First-principles data

Compound & Symmetry & Case & Functional & Remark & Result \\
\hline
tetragonal titanium disulphide & I4/m & - & r²SCAN & - & Ti-site V$_{zz}$ 2.23 ×10²¹ V/m²; η of the EFG at Ti 0.89; magnitude of C$_{Q}$(Ti) 13.3 MHz; highest ν$_{NQR}$(Ti) 2.61 MHz \\
rhombohedral Hf$_{3}$Zr$_{3}$NbN$_{8}$ & R$\bar{3}$m & - & r²SCAN & - & ρλ along the worst axis 14.5 ×10⁻¹⁶ Ω m² \\
monoclinic Rh$_{2}$SnTe & P2$_{1}$/m & - & r2SCAN+rVV10 & - & magnetization M 0.0 μ_B/atom \\
monoclinic MgGa$_{2}$I$_{8}$ & C2/m & - & r2SCAN+rVV10 & - & phonon cutoff frequency 258 cm⁻¹; frequency of the highest longitudinal optical (LO) mode at the Γ point 253 cm⁻¹; average phonon frequency 104 cm⁻¹; Θ$_{D}$ from the first moment of the phonon DOS 199 K; width of the widest forbidden frequency range between phonon bands 29 cm⁻¹; E$_{ZPE}$ 19.3 meV/atom \\
rhombohedral Ca$_{2}$LaN$_{2}$ & R$\bar{3}$m & (11$\bar{2}$0)-oriented surface, 7.4 Å slab & PET-OMAD-S (machine-learned potential) & - & surface energy per unit area 0.6 J m-2 \\
cubic ordered AlSb$_{0.75}$As$_{0.25}$ & P$\bar{4}$3m & (210)-oriented surface, top layer half a layer of SbAs, then Al & r2SCAN+rVV10 & - & occupied surface-state energy referenced to the valence band top 0.34 eV; mean tensile surface stress (τ$_{11}$ + τ$_{22}$)/2 0.7 N/m \\
CaAu2Sn2 & I4/mmm & - & r²SCAN & doubtful & lowest zone-centre optic mode frequency (negative when imaginary) -41.10 cm⁻¹ \\
trigonal Cu$_{2}$TaF$_{8}$ & P$\bar{3}$m1 & - & r²SCAN & - & nearest-neighbour Ta–F distance 1.91 angstrom; nearest-neighbour Cu–F distance 1.98 angstrom \\